Computed values

We ran r²SCAN+rVV10 on Ba6S2Se3Te (C2/m, no. 12) and found that its electron mass (at 3° from the normal to the bc plane) is 0.45 m_e and its electron mass (across that direction) is 0.41 m_e.